{"compound": "Y3Mg3RhPd2", "space_group": "P-62m", "method": "DFT (r2SCAN)", "E_above_hull [meV per atom]": 9, "cohesion energy [eV per atom]": 4.13, "Fermi-level density of states [per eV per atom]": 0.59, "unrenormalized Sommerfeld coefficient γ_0 [mJ/(mol K²)]": 12.51, "D_calc [g cm⁻³]": 5.66}